DFT results

At the r2SCAN+rVV10 level, Ba2PdCu (space group P63/mmc) shows a conventional cell volume (8 atoms) of 289.0 Å³.
According to r2SCAN+D4, Ca2ZnSi2O7 (space group P-421m) has a conventional cell volume (Z = 2) of 301.7 Å³ and a volume per atom of 12.57 Å³.